First-principles data

Sr2Mn3Bi2O2 (#139)
functional: r²SCAN
unsigned quadrupole coupling constant (QCC) of Bi: 63.6 MHz
highest pure quadrupole resonance frequency of bismuth: 10.6 MHz
O-site Vzz: 3.76 ×10²¹ V/m²
EFG asymmetry parameter η at the O site: 0.53
unsigned quadrupole coupling constant (QCC) of O: 2.33 MHz
highest pure quadrupole resonance frequency of oxygen: 0.666 MHz

NaBa4Al2B8O18Cl3 (#102)
functional: r²SCAN
unsigned quadrupole coupling constant (QCC) of Ba: 53.2 MHz
highest pure quadrupole resonance frequency of barium: 30.1 MHz
Al-site Vzz: -0.53 ×10²¹ V/m²
EFG asymmetry parameter η at the Al site: 0.71
unsigned quadrupole coupling constant (QCC) of Al: 1.90 MHz
highest pure quadrupole resonance frequency of aluminum: 0.526 MHz

LaScAu4 (#123)
functional: r²SCAN
unsigned quadrupole coupling constant (QCC) of Sc: 4.42 MHz
highest pure quadrupole resonance frequency of scandium: 0.948 MHz

TaNb2Sn (#123)
functional: r²SCAN
unsigned quadrupole coupling constant (QCC) of Nb: 49.1 MHz
highest pure quadrupole resonance frequency of niobium: 8.18 MHz
Sn-site Vzz: -2.80 ×10²¹ V/m²
EFG asymmetry parameter η at the Sn site: 0.00

BaMgAl2Sn (Imm2)
functional: r²SCAN
unsigned quadrupole coupling constant (QCC) of Mg: 4.44 MHz
highest pure quadrupole resonance frequency of magnesium: 1.26 MHz
Sn-site Vzz: -15.1 ×10²¹ V/m²
EFG asymmetry parameter η at the Sn site: 0.16

RbK2In3Br6 (#12)
functional: r2SCAN+rVV10
unsigned quadrupole coupling constant (QCC) of K: 0.569 MHz
highest pure quadrupole resonance frequency of potassium: 0.286 MHz

LaLuS3 (#63)
functional: r²SCAN
unsigned quadrupole coupling constant (QCC) of Lu: 723 MHz
highest pure quadrupole resonance frequency of lutetium: 151 MHz

Ca2Pd2AgAu5 (#127)
functional: r²SCAN
unsigned quadrupole coupling constant (QCC) of Pd: 154 MHz
highest pure quadrupole resonance frequency of palladium: 44.7 MHz
Ag-site Vzz: -5.22 ×10²¹ V/m²
EFG asymmetry parameter η at the Ag site: 0.00

Sc2ZrNiAg2Al3 (#38)
functional: r²SCAN
unsigned quadrupole coupling constant (QCC) of Zr: 5.50 MHz
highest pure quadrupole resonance frequency of zirconium: 1.64 MHz
Ni-site Vzz: -2.31 ×10²¹ V/m²
EFG asymmetry parameter η at the Ni site: 0.26
unsigned quadrupole coupling constant (QCC) of Ni: 9.06 MHz
highest pure quadrupole resonance frequency of nickel: 4.58 MHz

ZrTiCSe (#164)
functional: r²SCAN
unsigned quadrupole coupling constant (QCC) of Ti: 6.73 MHz
highest pure quadrupole resonance frequency of titanium: 1.44 MHz
Se-site Vzz: 6.45 ×10²¹ V/m²
EFG asymmetry parameter η at the Se site: 0.00

C12H13ClN2OS (#2)
functional: r2SCAN+rVV10
unsigned quadrupole coupling constant (QCC) of S: 33.4 MHz
highest pure quadrupole resonance frequency of sulfur: 18.4 MHz
Cl-site Vzz: 35.4 ×10²¹ V/m²
EFG asymmetry parameter η at the Cl site: 0.12
unsigned quadrupole coupling constant (QCC) of Cl: 69.9 MHz
highest pure quadrupole resonance frequency of chlorine: 35.1 MHz

Rb2MoOF5 (I4mm)
functional: r2SCAN+U
unsigned quadrupole coupling constant (QCC) of Mo: 1.37 MHz
highest pure quadrupole resonance frequency of molybdenum: 0.412 MHz
O-site Vzz: -5.80 ×10²¹ V/m²
EFG asymmetry parameter η at the O site: 0.00
unsigned quadrupole coupling constant (QCC) of O: 3.59 MHz
highest pure quadrupole resonance frequency of oxygen: 1.08 MHz

KNaS (#62)
functional: r²SCAN
unsigned quadrupole coupling constant (QCC) of Na: 0.594 MHz
highest pure quadrupole resonance frequency of sodium: 0.297 MHz
S-site Vzz: 0.99 ×10²¹ V/m²
EFG asymmetry parameter η at the S site: 0.53
unsigned quadrupole coupling constant (QCC) of S: 1.67 MHz
highest pure quadrupole resonance frequency of sulfur: 0.872 MHz

KGaI4 (#14)
functional: r2SCAN+rVV10
unsigned quadrupole coupling constant (QCC) of Ga: 3.22 MHz
highest pure quadrupole resonance frequency of gallium: 1.68 MHz

Sr2ScPd4Ge3 (P-4m2)
functional: r²SCAN
unsigned quadrupole coupling constant (QCC) of Sc: 16.0 MHz
highest pure quadrupole resonance frequency of scandium: 3.44 MHz

K2Cu3RuF12 (#166)
functional: r2SCAN+U
unsigned quadrupole coupling constant (QCC) of Cu: 118 MHz
highest pure quadrupole resonance frequency of copper: 58.9 MHz
Ru-site Vzz: -24.1 ×10²¹ V/m²
EFG asymmetry parameter η at the Ru site: 0.09
unsigned quadrupole coupling constant (QCC) of Ru: 268 MHz
highest pure quadrupole resonance frequency of ruthenium: 80.1 MHz

SrPtO3 (P63mc)
functional: r²SCAN
unsigned quadrupole coupling constant (QCC) of O: 7.88 MHz
highest pure quadrupole resonance frequency of oxygen: 2.31 MHz

NaHIBr (#8)
functional: r2SCAN+rVV10
unsigned quadrupole coupling constant (QCC) of H: 0.035 MHz
highest pure quadrupole resonance frequency of hydrogen: 0.026 MHz
I-site Vzz: 41.4 ×10²¹ V/m²
EFG asymmetry parameter η at the I site: 0.03
unsigned quadrupole coupling constant (QCC) of I: 689 MHz
highest pure quadrupole resonance frequency of iodine: 207 MHz

C17H18N2OS (P-1)
functional: r2SCAN+rVV10
unsigned quadrupole coupling constant (QCC) of S: 33.8 MHz
highest pure quadrupole resonance frequency of sulfur: 18.8 MHz

Rb2SrMgBi2 (#26)
functional: r2SCAN+rVV10
unsigned quadrupole coupling constant (QCC) of Mg: 3.22 MHz
highest pure quadrupole resonance frequency of magnesium: 0.872 MHz

BaGeS2 (#14)
functional: r2SCAN+rVV10
unsigned quadrupole coupling constant (QCC) of Ge: 60.0 MHz
highest pure quadrupole resonance frequency of germanium: 9.85 MHz

Zr3NiIr2Zn2Al (#38)
functional: r²SCAN
unsigned quadrupole coupling constant (QCC) of Zn: 4.91 MHz
highest pure quadrupole resonance frequency of zinc: 1.43 MHz
Al-site Vzz: 0.43 ×10²¹ V/m²
EFG asymmetry parameter η at the Al site: 0.38
unsigned quadrupole coupling constant (QCC) of Al: 1.53 MHz
highest pure quadrupole resonance frequency of aluminum: 0.448 MHz

Na2MgRh2O6 (#12)
functional: r²SCAN
unsigned quadrupole coupling constant (QCC) of Mg: 2.94 MHz
highest pure quadrupole resonance frequency of magnesium: 0.834 MHz
Rh-site Vzz: 5.18 ×10²¹ V/m²
EFG asymmetry parameter η at the Rh site: 0.62

RbLiF2 (C2/c)
functional: r²SCAN
unsigned quadrupole coupling constant (QCC) of Li: 0.087 MHz
highest pure quadrupole resonance frequency of lithium: 0.046 MHz